formula & space group & case & method & result \\
\hline
tetragonal ordered AlAs₀.₅Sb₀.₅ & P4̄m2 & P = 4 GPa & DFT-PBEsol & calculated band gap 0.61 eV \\
tetragonal GaAl₂As₃ (gallium aluminum arsenide) & I4̄m2 & - & PBEsol+D3(BJ) & volume 22.4 A^3/atom \\
tetragonal MgCuGe (magnesium copper germanide) & P4/nmm & - & DFT-r2SCAN & plasma energy (minimum over polarisation directions) 4.82 eV; solar absorptance of a flat surface 40 %; quasi-static Q_LSPR (−ε1/ε2) at 532 nm 0.00; reflectance at 532 nm 23 %; visible light transmission (VLT) at 10 nm film thickness 55 %; reflectance difference between polarizations at 532 nm 19 points \\
tetragonal KTlCl₄ (potassium thallium chloride) & I4₁/a & - & DFT-r2SCAN & crystallographic density Dx 3.47 g cm⁻³; energy above the convex hull of competing phases -27 meV per atom; cohesive energy per atom 2.73 eV atom⁻¹ \\